Computed values

ordered CdS0.125Se0.25Te0.625 (Pmm2) by Stillinger-Weber (force field) → volume per atom 31.1 Å³/atom
Be4BCl3F8 (Amm2) by r²SCAN+rVV10 → STH binding energy 0.56 eV, depth of the hole polaron level 1.79 eV
NiAs-type SnCu, +4.5% shear strain between [0001] and [11-20] by hybrid DFT (HSE06) → lowest zone-center optical phonon frequency (negative if imaginary) 88.74 cm⁻¹
MgNiSn (F-43m) by r²SCAN+rVV10 → magnetization M 0.00 μ_B/atom
cubic perovskite BaTiO3 by DFT (r2SCAN) → energy above the convex hull 9 meV/atom, cohesive energy (E_coh) 6.45 eV/atom, ρ 6.08 g/cc; vs experiment: density 6 g/cm³ (cubic perovskite)
ordered CsYS1.5Te0.5 (P3m1) by SCAN → electron effective mass m* 0.51 m0
HfAgGa (P-6m2) by DFT (r2SCAN) → Ga 4p orbital occupancy per atom 2.6, gallium 4p band centre (filled states only, Fermi level at zero) -2.98 eV
C14H14MnN2O5S2 (C2/c) by r²SCAN+rVV10 → effective density of states in the valence band at 300 K 1.6e+21 cm⁻³, E(VB) − E(VB−1) in the spin channel of the valence-band maximum 0.00 eV, splitting between the highest spin-up and highest spin-down valence states 1.55 eV
C8H10N4O2 (P21/c) by r²SCAN+rVV10 shifted to the HSE06 gap → index of refraction at 589 nm for light polarized 37° from the c-axis 1.69, RI at 589 nm (along b) 1.94, n(589 nm) at 17° from the a axis 2.20
Cs4LiPu3O12 (Fmm2) by DFT (r2SCAN) → energy above the convex hull 35 meV/atom, cohesive energy (E_coh) 4.84 eV/atom, ρ 6.97 g/cc, formation energy E_f calculated with spin–orbit coupling (SOC) -2.495 eV/atom
K3AgMn2Br9 (P-3m1) by hybrid DFT (HSE06) → computed Eg (one spin channel) 4.63 eV
Zr2Cu (C2/m) by DFT (r2SCAN) → hyperbolic spectral bandwidth Δ(ħω) 0.00 eV, average interband ε₂ between 800 and 2500 nm 46